First-principles data

GdNiAs (P-6m2) | r²SCAN | unit cell volume (3 atoms): 55.92 Å³ | volume per atom: 18.64 Å³
Hf3Pd2Te (I4/mmm) | r²SCAN | unit cell volume (Z = 4): 562.1 Å³
InGa7P5As3 (Cm) | GFN1-xTB (tight binding) | unit cell volume: 741.5 Å³ | number of formula units Z: 2
NaLiO2 (P-6m2) | GGA-PBEsol | unit cell volume: 43.55 Å³ | number of atoms in the cell: 4 | volume per atom: 10.89 Å³
Cs2B4O5(OH)4·H2O (P-1) | r²SCAN | unit cell volume (44 atoms): 518.3 Å³
Ag2In2Sb (P-3m1) | r²SCAN | unit cell volume: 121.8 Å³ | number of formula units Z: 1
ZrNbGaC (P-6m2) | HSEsol | unit cell volume: 121.0 Å³ | number of atoms in the cell: 8
Ba16Zr3Ti12RuO48 (P1) | r²SCAN | unit cell volume (Z = 1): 1068 Å³
CaNiCo2O6 (P63/m) | r²SCAN | unit cell volume (20 atoms): 223.0 Å³
Nd2NiP2 (Cmc21) | GGA-PBE | unit cell volume: 428.4 Å³ | number of formula units Z: 4
SnGeSi (Imm2) | GGA-PBEsol | unit cell volume (Z = 4): 304.6 Å³ | volume per atom: 25.38 Å³
C13H11ClN2O2 (P-1) | r2SCAN+rVV10 | unit cell volume: 582.3 Å³ | number of atoms in the cell: 58 | volume per atom: 10.04 Å³
KAg2CuO2 (I4/mmm) | r²SCAN | unit cell volume: 198.6 Å³ | number of atoms in the cell: 12 | volume per atom: 16.55 Å³
RhRu (Pm-3m) | TPSS | unit cell volume: 28.36 Å³ | number of formula units Z: 1
Ta3Mo3N4 (Cm) | r²SCAN | unit cell volume (20 atoms): 231.4 Å³ | volume per atom: 11.57 Å³
zirconium diphosphide (Pnma) | GGA-PBEsol | unit cell volume (12 atoms): 195.0 Å³ | volume per atom: 16.25 Å³